DFT results

compound; symmetry; case; functional; conduction band minimum below the vacuum level [eV]
rhombohedral Mg2STe; R3m; (11-20) slab, thickness t = 8.5 Å; HISS+SOC; 2.90